| Compound | Symmetry | Method | Result |
|---|---|---|---|
| Pd8Te | I4/mmm | GFN1-xTB (tight binding) | unit cell volume 282.6 Å³; number of atoms in the cell 18; volume per atom 15.70 Å³ |
| RbPBr6 | C2/m | DFT-HSE06 | volume of the unit cell (16 atoms) 600.1 Å³ |
| Ni31Ir | I4/mmm | DFT-r2SCAN | volume of the conventional unit cell (64 atoms) 682.2 Å³ |
| Sc2B3N5 | R3m | DFT-PBEsol | cell volume V (hexagonal axes, Z = 3) 263.8 Å³; volume per atom 8.795 Å³ |
| TaWS3Se | P3m1 | r2SCAN+D3(BJ) | unit cell volume 116.0 Å³; number of formula units Z 1 |
| BaSr2La3N3O3 | Cm | MACE-MPA-0+D3(BJ) (machine-learned potential) | cell volume V (24 atoms) 442.0 Å³ |
| AlGaMgO4 | R3m | DFT (LDA) | unit-cell volume (hexagonal axes) 213.7 Å³; number of atoms in the cell 21; volume per atom 10.18 Å³ |
| BaAgSn | Imm2 | rev-vdW-DF2 | volume of the conventional unit cell (12 atoms) 370.8 Å³ |
| Ca2Ag6Zn11 | R-3m | DFT-r2SCAN | volume of the conventional unit cell (hexagonal axes) 969.0 Å³; number of formula units Z 3 |
| Y2HfN3 | C2/m | DFT-HSE06 | unit cell volume (12 atoms) 159.8 Å³ |
| MoWS6 | C2/m | DFT-PBEsol | cell volume (16 atoms) 298.6 Å³; volume per atom 18.66 Å³ |
| LaRh3ZnSi | P-6m2 | DFT-r2SCAN | conventional cell volume 101.5 Å³; number of atoms in the cell 6 |
| Ta6PdPt | Pm-3 | DFT-r2SCAN | unit cell volume (8 atoms) 138.1 Å³ |
| BaGe5 | Imma | DFT-PBEsol | volume of the unit cell 545.5 Å³; number of atoms in the cell 24 |
| anatase TiO2 | I41/amd | DFT-PBEsol | cell volume V 136.2 Å³; number of atoms in the cell 12 |
| altaite (PbTe) | - | DFT (LDA) | unit cell volume (8 atoms) 257.8 Å³; volume per atom 32.23 Å³ |
| Li4Ni3O3F4 | I4/mmm | r2SCAN+U | cell volume V 242.2 Å³; number of atoms in the cell 28 |
| BaSb | C2/m | SG4 | conventional cell volume 303.7 Å³; number of formula units Z 4 |
| Y6InGaN8 | C2/m | DFT (LDA) | cell volume 421.4 Å³; number of atoms in the cell 32 |
| YAc3Nb4O16 | P-4 | r2SCAN+rVV10 | volume of the unit cell 344.4 Å³; number of atoms in the cell 24 |
| CsK2Au3Bi2 | R-3m | DFT-PBEsol | volume of the unit cell (hexagonal axes, 24 atoms) 758.5 Å³ |
| RbNbPdAs2 | I-4m2 | DFT-r2SCAN | unit cell volume 251.4 Å³; number of formula units Z 2 |
| B2 PdCu | Pm-3m | LAK | unit cell volume (Z = 1) 28.54 Å³; volume per atom 14.27 Å³ |
| Mg3HgS2Se2 | Pmm2 | DFT-HSE06 | conventional cell volume (8 atoms) 201.7 Å³ |